First-principles data

TaNb3Be4B4 (#187)
functional: r2SCAN, quasi-harmonic to first order, at constant pressure, with the electrons' part, if any
r2SCAN isobaric heat capacity at room temperature: 196 J/(mol K)

MgCo2(PO4)2 (#14)
functional: r2SCAN+U
heat capacity C_v at 50 K: 27 J/(mol K)
heat capacity C_v at 100 K: 86 J/(mol K)
heat capacity C_v at 200 K: 168 J/(mol K)
heat capacity C_v at 298 K: 216 J/(mol K)
heat capacity C_v at 600 K: 282 J/(mol K)
heat capacity C_v at 1000 K: 307 J/(mol K)

Y3Cu2Au (P4/mmm)
functional: DFT (r2SCAN)
energy above the convex hull: 29 meV atom⁻¹
atomization energy per atom: 4.38 eV/atom
D(E_F): 0.53 per eV per atom
bare linear specific-heat coefficient γ_b: 7.56 mJ/(mol K²)
mass density: 7.58 g/cm³
heat of formation with spin-orbit effects included: -0.461 eV/atom

SrCa6Zn2 (#12)
functional: DFT (r2SCAN)
energy above the convex hull: 41 meV atom⁻¹
atomization energy per atom: 1.99 eV/atom
D(E_F): 0.92 per eV per atom
bare linear specific-heat coefficient γ_b: 19.62 mJ/(mol K²)
mass density: 2.36 g/cm³

RbCrCl3 (#2)
functional: r2SCAN+U+rVV10
vib. entropy (50 K): 33.5 J/(mol K)
vib. entropy (100 K): 81.5 J/(mol K)
vib. entropy (200 K): 151.0 J/(mol K)
vib. entropy (298 K): 197.0 J/(mol K)
vib. entropy (600 K): 282.0 J/(mol K)
vib. entropy (1000 K): 345.0 J/(mol K)

Ti5As3N (#193)
functional: DFT (r2SCAN)
energy above the convex hull: 41 meV atom⁻¹
atomization energy per atom: 5.30 eV/atom
D(E_F): 0.73 per eV per atom
bare linear specific-heat coefficient γ_b: 15.48 mJ/(mol K²)
mass density: 6.27 g/cm³

amorphous Al0.61Sr0.25Ti0.14O1.445
functional: r2SCAN+rVV10
remark: a learned potential made the glass
vibrational entropy at 300 K: 2.06 k_B per atom
zero-point energy: 79.8 meV atom⁻¹

TiNiSi4 (#166)
functional: PBEsol+DMFT
Sommerfeld parameter γ: 5.610 mJ/(mol K²)

Sc3Si (#62)
functional: DFT (r2SCAN)
energy above the convex hull: 47 meV atom⁻¹
atomization energy per atom: 4.68 eV/atom
D(E_F): 0.55 per eV per atom
bare linear specific-heat coefficient γ_b: 5.20 mJ/(mol K²)
mass density: 3.09 g/cm³

TaWCr2 (Fm-3m)
functional: DFT-PBEsol
lowest optical-branch frequency at the BZ center (negative for an imaginary mode): 177.5 cm-1
mean coefficient of linear thermal expansion at room temperature: 5.424 ×10⁻⁶ K⁻¹
Grüneisen parameter at room temperature: 1.591
Cp (300 K): 93.44 J/(mol K)
entropy at 298.15 K: 111.96 J/(mol K)

CsCoS2 (#71)
functional: PBEsol+DMFT
Sommerfeld parameter γ: 21.392 mJ/(mol K²)

Ba2Pd6PtP (C2/m)
functional: DFT (r2SCAN)
energy above the convex hull: 41 meV atom⁻¹
atomization energy per atom: 4.41 eV/atom
D(E_F): 0.41 per eV per atom
bare linear specific-heat coefficient γ_b: 9.7 mJ/(mol K²)
mass density: 8.91 g/cm³
heat of formation with spin-orbit effects included: -0.624 eV/atom

Mn4RhS8 (#12)
functional: DFT (r2SCAN)
heat capacity C_v at 50 K: 51 J/(mol K)
heat capacity C_v at 100 K: 150 J/(mol K)
heat capacity C_v at 200 K: 256 J/(mol K)
heat capacity C_v at 298 K: 290 J/(mol K)
heat capacity C_v at 600 K: 315 J/(mol K)
heat capacity C_v at 1000 K: 321 J/(mol K)

Mg3Ir3Si8 (#216)
functional: DFT (r2SCAN)
energy above the convex hull: 3 meV atom⁻¹
atomization energy per atom: 5.04 eV/atom
D(E_F): 0.41 per eV per atom
bare linear specific-heat coefficient γ_b: 13.4 mJ/(mol K²)
mass density: 6.39 g/cm³
heat of formation with spin-orbit effects included: -0.479 eV/atom

Ba4Re6O19 (#197)
functional: r2SCAN, quasi-harmonic to first order, at constant pressure, with the electrons' part, if any
r2SCAN isobaric heat capacity at room temperature: 568 J/(mol K)

NaIn3 (Pnma), temperature: melting, phases: both
functional: ab initio molecular dynamics (r2SCAN, at a learned potential's melting point)
latent heat of melting from ab initio MD: 27.2 kJ/mol
relative volume change upon fusion: 2.3 %
density ρ in the molten state at the predicted melting temperature (ab initio MD): 5.25 g/cm³
AIMD density of states at the Fermi level of the liquid at the calculated melting point: 0.40 per eV and atom
AIMD crystal volume at the calculated melting temperature: 28.40 Å³/atom

Ru3ZrSi2 (P-3m1)
functional: DFT-PBEsol
mean coefficient of linear thermal expansion at room temperature: 8.106 ×10⁻⁶ K⁻¹
Grüneisen parameter at room temperature: 2.221
Cp (300 K): 138.00 J/(mol K)
entropy at 298.15 K: 159.18 J/(mol K)

NiIn3 (Cmcm)
functional: DFT (r2SCAN)
energy above the convex hull: 70 meV atom⁻¹
atomization energy per atom: 3.05 eV/atom
D(E_F): 0.31 per eV per atom
bare linear specific-heat coefficient γ_b: 2.96 mJ/(mol K²)
mass density: 8.36 g/cm³

LaPtIn5 (P4/mmm)
functional: DFT (r2SCAN)
energy above the convex hull: 0.0 meV atom⁻¹
atomization energy per atom: 3.70 eV/atom
D(E_F): 0.40 per eV per atom
bare linear specific-heat coefficient γ_b: 6.65 mJ/(mol K²)
mass density: 8.74 g/cm³
heat of formation with spin-orbit effects included: -0.607 eV/atom

TbMoO4Cl (C2/m)
functional: DFT (r2SCAN)
heat capacity C_v at 50 K: 34.3 J/(mol K)
heat capacity C_v at 100 K: 77.0 J/(mol K)
heat capacity C_v at 200 K: 119.0 J/(mol K)
heat capacity C_v at 298 K: 137.9 J/(mol K)
heat capacity C_v at 600 K: 161.0 J/(mol K)
heat capacity C_v at 1000 K: 169.4 J/(mol K)

ZnBe15O16 (#115), at: X
functional: r2SCAN, harmonic
r2SCAN first phonon gap ω_top/ω_bottom (no gap = 1): 1
r2SCAN ZPE: 113.3 meV atom⁻¹
vibrational entropy S_vib at 298 K (r2SCAN): 243 J/(mol K)
minimum X-point phonon frequency calculated with r²SCAN (negative values denote imaginary modes): 93 cm-1

Sr3Zn4Si2 (C2/m)
functional: DFT (r2SCAN)
energy above the convex hull: 25 meV atom⁻¹
atomization energy per atom: 2.69 eV/atom
D(E_F): 0.48 per eV per atom
bare linear specific-heat coefficient γ_b: 10.17 mJ/(mol K²)
mass density: 4.42 g/cm³

MgSc2Zr3N6 (#12)
functional: DFT (r2SCAN)
energy above the convex hull: 19 meV atom⁻¹
atomization energy per atom: 6.56 eV/atom
D(E_F): 0.20 per eV per atom
bare linear specific-heat coefficient γ_b: 5.6 mJ/(mol K²)
mass density: 5.62 g/cm³

WPtAu (P4/nmm)
functional: DFT (r2SCAN)
energy above the convex hull: 59 meV atom⁻¹
atomization energy per atom: 5.81 eV/atom
D(E_F): 0.41 per eV per atom
bare linear specific-heat coefficient γ_b: 2.94 mJ/(mol K²)
mass density: 19.68 g/cm³
heat of formation with spin-orbit effects included: -0.099 eV/atom